First-principles data

Compound & Space group & Theory & Net moment [μB per formula unit] \\
\hline
Mn$_{3}$FeAl$_{4}$ & P4/mmm, #123 & r2SCAN & 0.59 \\